Within r²SCAN+U, tetragonal AsCoO4 (#109) is found to have an average on-site force constant of Co of 532 N/m, an average on-site force constant of As of 510 N/m and an average on-site force constant of O of 319 N/m.
rhombohedral AcMg3Sb3 (actinium magnesium antimonide) (#148) was studied in r²SCAN+rVV10, where its main component V_zz of the EFG tensor at Ac equals -2.15 ×10²¹ V/m², its (V_xx − V_yy)/V_zz at the Ac site equals 0.00, its main component V_zz of the EFG tensor at Mg equals 0.25 ×10²¹ V/m², its (V_xx − V_yy)/V_zz at the Mg site equals 0.55, its abs(C_Q) for Mg equals 1.22 MHz and its highest-frequency Mg NQR line equals 0.347 MHz.
Within r2SCAN, triclinic N2O2Si2Yb (#1) is found to have a conduction-band effective mass of 0.61 m_e.
rhombohedral ordered Cd0.4Zn0.6Se (#160) was studied in HSE06, where its calculated direct band gap equals 1.749 eV.
Within PET-OMAD-S (machine-learned potential), trigonal Cs3NaW2O8 (cesium sodium tungsten oxide) (#164) is found to have a shear modulus (VRH average) of 11.87 GPa, a Young's modulus E in the Hill approximation of 30.68 GPa, a C11 of 41.73 GPa, a C12 of 19.67 GPa, a C13 of 7.75 GPa and a C33 of 68.81 GPa.
TlMnF6 (P-1) was studied in r²SCAN+U, where its main component V_zz of the EFG tensor at Tl equals -25.1 ×10²¹ V/m², its (V_xx − V_yy)/V_zz at the Tl site equals 0.10, its main component V_zz of the EFG tensor at Mn equals -6.34 ×10²¹ V/m², its (V_xx − V_yy)/V_zz at the Mn site equals 0.09, its abs(C_Q) for Mn equals 50.6 MHz and its highest-frequency Mn NQR line equals 15.2 MHz.
Within HSE06, the tetragonal Ag-Cu compound Ag7Cu3 (110) surface (#99) (film 4.0 angstroms in thickness) (remark: doubtful: it includes the strain energy of another functional's geometry) is found to have an E_surf of 1.0 J/m².
Within r²SCAN shifted to the HSE06 gap, orthorhombic CaMnPa2O8 (calcium manganese protactinium oxide) (#65) is found to have a refractive index along the a axis at 589 nm of 2.44, an index of refraction for b-polarized light (589 nm) of 2.22 and a real part of the refractive index for E ∥ c at 589 nm of 2.37.
the orthorhombic ordered RbBr0.5Cl2.5 (010) surface (#31) was studied in r²SCAN+rVV10, where its E_surf equals 0.2 J/m².
Within r²SCAN+rVV10, P4/nmm ZrSiS(001) on Pnma SrGd2O4(001) (remark: this method failed a lab check: work of separation) is found to have a work of separation (WoS) of 0.93 J/m².
The Mössbauer signal from 99Ru nuclei in monoclinic Y-Ru-Sn compound Y4RuSn (#15) was studied in r2SCAN, where its Ru Mössbauer shift δ (w.r.t. Ru metal) equals 0.17 mm/s, its Ru Mössbauer quadrupole coupling constant e²qQ equals -0.94 mm/s, its main component V_zz of the EFG tensor at Ru equals -12.1 ×10²¹ V/m² and its (V_xx − V_yy)/V_zz at the Ru site equals 0.25.
tetragonal La2MgTe4 (lanthanum magnesium telluride) (#122) was studied in r²SCAN+rVV10, where its density-of-states mass of conduction electrons equals 0.63 m_e, its effective density of states for electrons at T = 300 K equals 1.2e+19 cm^-3, its energy separation to the next conduction band equals 0.06 eV, its m_h* equals 0.71 m_e, its hole density-of-states effective mass equals 1.6 m_e and its N_V (300 K) equals 5e+19 cm^-3.